DFT results

r²SCAN predicts that Tb2CuO4 [I4/mmm] (remark: 4f moments left out) has a net spin moment of 0.0 μB/atom.